Within N12-SX, MgScYAl [F-43m] is found to have a cell volume V of 367.2 Å³, a number of atoms in the cell of 16 and a volume per atom of 22.95 Å³. B2NSb [P3m1] was studied in PET-OMAD-S (machine-learned potential), where its unit cell volume equals 46.92 Å³ and its number of atoms in the cell equals 4. Within MACE-MPA-0 (machine-learned potential), ordered Hf0.25Zr0.25Ti0.5Se2 [Pmm2] is found to have a unit cell volume (12 atoms) of 308.1 Å³. Within PBEsol, HfTi2Nb2N5 [R-3m] is found to have a unit cell volume (hexagonal axes) of 306.2 Å³, a number of formula units Z of 3 and a volume per atom of 10.21 Å³. CoCu3 [C2/c] was studied in MACE-MPA-0 (machine-learned potential), where its unit cell volume (16 atoms) equals 187.6 Å³. Within LDA, 4H-silver [P63/mmc] is found to have a unit cell volume (4 atoms) of 64.05 Å³. GaAl2N3 [Amm2] was studied in PBEsol, where its unit-cell volume equals 245.5 Å³ and its number of formula units Z equals 4. Within HSE06, CaAuCuGe2 [I-4m2] is found to have a volume of the unit cell of 190.7 Å³, a number of atoms in the cell of 10 and a volume per atom of 19.07 Å³. Within LDA, Ta2CrFe [Fm-3m] is found to have a unit cell volume of 218.9 Å³ and a number of formula units Z of 4. MgCePd2P2 [P-3m1] was studied in HSE06, where its unit cell volume equals 102.5 Å³, its number of formula units Z equals 1 and its volume per atom equals 17.08 Å³. Within SevenNet-l3i5 (machine-learned potential), KBaOH [P4/nmm] is found to have a unit cell volume of 179.2 Å³, a number of formula units Z of 2 and a volume per atom of 22.40 Å³. Zr3Au3Zn3Al2Ga [P-1] was studied in PBEsol, where its volume of the conventional unit cell equals 406.1 Å³ and its number of atoms in the cell equals 24. LaSc2NS2 [P-3m1] was studied in r2SCAN, where its cell volume V (6 atoms) equals 104.9 Å³. Within r2SCAN, Ba2Zn3Sb2O2 [I4/mmm] is found to have a unit cell volume of 385.6 Å³, a number of formula units Z of 2 and a volume per atom of 21.42 Å³. K2V4O11 [C2/m] was studied in r2SCAN+rVV10, where its volume of the conventional unit cell (Z = 2) equals 443.4 Å³. Cd6As3P [R-3m] was studied in PBEsol, where its conventional cell volume (hexagonal axes) equals 746.7 Å³ and its number of formula units Z equals 3. Within r2SCAN, MAX-phase V2GaN is found to have a unit cell volume (8 atoms) of 93.52 Å³. Within GFN1-xTB (tight binding), zinc-blende SiSn is found to have a volume of the conventional unit cell of 219.5 Å³ and a number of formula units Z of 4. Pt5InPb [P4/mmm] was studied in PET-OMat-S (machine-learned potential), where its unit cell volume equals 130.3 Å³, its number of formula units Z equals 1 and its volume per atom equals 18.61 Å³. Au2CuGa2 [Fmm2] was studied in PBEsol (remark: doubtful: it relaxed to a cell whose proportions differ from the given one's by over 8%), where its unit cell volume (20 atoms) equals 313.1 Å³. ordered Si0.5Ge0.25Sn0.25 [P3m1] was studied in PBE, where its unit-cell volume (4 atoms) equals 99.92 Å³. mercury(II) cyanamide [P21/c] was studied in rev-vdW-DF2, where its cell volume V equals 248.1 Å³ and its number of formula units Z equals 4. TiGeO3 [R-3] was studied in r2SCAN+U+rVV10, where its unit-cell volume (hexagonal axes, Z = 6) equals 414.9 Å³. Within HSE06, CsYIn2Cl6 [R3] is found to have a cell volume V (hexagonal axes, Z = 3) of 1127 Å³.